{"formula": "Zr₃Ni₂Si₃Ge", "sg": "Cm, #8", "xc": "HSE06 hybrid DFT", "unit cell volume (Z = 2) [Å³]": 278.3}
{"formula": "Ti₂PtCu₃", "sg": "Fddd, #70", "xc": "r2SCAN meta-GGA", "unit cell volume [Å³]": 660.0, "number of formula units Z": 8, "volume per atom [Å³]": 13.75}
{"formula": "carbon", "sg": "C2/m, #12", "xc": "MACE-MPA-0 (machine-learned potential)", "cell volume V (12 atoms) [Å³]": 73.33, "volume per atom [Å³]": 6.111}
{"formula": "cubic perovskite rubidium cobalt trifluoride", "xc": "r²SCAN+D4", "volume of the unit cell [Å³]": 69.05, "number of atoms in the cell": 5}
{"formula": "Ag2ZnSiSe4", "sg": "P-3m1", "xc": "PBE+D3(BJ)", "unit-cell volume (Z = 1) [Å³]": 178.0}
{"formula": "BaPd3Ni2", "sg": "P6/mmm", "xc": "PET-OMat-S (machine-learned potential)", "conventional cell volume [Å³]": 108.4, "number of atoms in the cell": 6}
{"formula": "TaCoNi₆", "sg": "P4/mmm, #123", "xc": "r2SCAN meta-GGA", "unit-cell volume (8 atoms) [Å³]": 90.88}
{"formula": "Mg₄Cu₅Zn", "sg": "P4/mmm, #123", "xc": "r2SCAN meta-GGA", "cell volume V [Å³]": 145.9, "number of formula units Z": 1, "volume per atom [Å³]": 14.59}